## AlH3SiCO3 (space group #148)
r2SCAN+D4 results
total magnetic moment per formula unit: 0.00 μB

## IrCo3 (space group #44)
HSE06 results
total spin moment: 6.84 μB per formula unit

## Fe2Co3Ni3 (space group #47)
PBEsol results
remark: another spin order may be lower
net magnetic moment: 11.98 μB per formula unit

## PrCo2Si2 (space group I4/mmm)
PBEsol+SOC results
remark: other calculations of this phase find no net moment
net moment: 1.86 μB/formula unit